{"compound": "GaYLuSbO7", "space_group": "C2/c, No. 15", "method": "AMSET (on r²SCAN's bands)", "mobility of electrons in the photodiode [cm²/(V s)]": 80.5, "mobility of holes in the photodiode [cm²/(V s)]": 1.7}
{"compound": "RhSbS", "space_group": "P2_13, No. 198", "method": "AMSET (on HSE06's bands)", "mobility of electrons in the photodiode [cm²/(V s)]": 32.8, "mobility of holes in the photodiode [cm²/(V s)]": 326.1}
{"compound": "InSc3O6", "space_group": "Ia-3, No. 206", "system": "wavelength: 193, thickness: 1200, diameter: 40, bias: 3, gap: HSE06, bands: semilocal", "method": "AMSET (on r²SCAN's bands)", "mobility of electrons in the photodiode [cm²/(V s)]": 184.5}